Simulation summary

1. LiNbSO (P2221): GGA-PBE conventional cell volume 129.0 Å³, number of atoms in the cell 8
2. intermetallic Y2AgGa3 (P3m1): r²SCAN unit cell volume 125.2 Å³, number of formula units Z 1, volume per atom 20.87 Å³
3. rock-salt yttrium(III) nitride (Fm-3m): LDA unit cell volume 111.7 Å³, number of atoms in the cell 8, volume per atom 13.96 Å³
4. Mg2Ir5B2P (P4/mbm): GGA-PBE volume of the conventional unit cell 257.2 Å³, number of atoms in the cell 20
5. antiperovskite La3InN: MACE-MPA-0 (machine-learned potential) unit cell volume (5 atoms) 133.9 Å³
6. Cs2RhTlH6 (cesium rhodium thallium hydride) (Fm-3m): HSE cell volume 683.6 Å³, number of formula units Z 4
7. Pd3Cu7 (C2/m): MEAM (force field) volume of the conventional unit cell 243.2 Å³, number of atoms in the cell 20
8. L12 Ni3Fe (Pm-3m): CHGNet 0.3.0 (machine-learned potential) unit cell volume (Z = 1) 43.70 Å³, volume per atom 10.92 Å³
9. VGe (vanadium germanide) (P213): HISS unit-cell volume 109.9 Å³, number of formula units Z 4, volume per atom 13.74 Å³
10. intermetallic Mo2Rh3Ir3 (Pm): r²SCAN volume of the conventional unit cell (Z = 1) 113.5 Å³
11. intermetallic VAu3 (Pm-3m): HSE cell volume 69.89 Å³, number of atoms in the cell 4
12. MgGeTeO6 (P42nm): HSEsol cell volume 180.4 Å³, number of formula units Z 2
13. intermetallic PtCuAl4 (P4/mmm): r²SCAN conventional cell volume 98.94 Å³, number of formula units Z 1
14. CaSbO2I (I4mm): r²SCAN+rVV10 unit-cell volume (Z = 2) 200.8 Å³
15. Ag3SnTe3 (silver tin telluride) (R-3): r²SCAN+rVV10 volume of the conventional unit cell (hexagonal axes, Z = 6) 1130 Å³
16. ScGaV2O8 (scandium gallium vanadium oxide) (P-1): PET-OMAD-S (machine-learned potential) unit-cell volume 243.0 Å³, number of formula units Z 2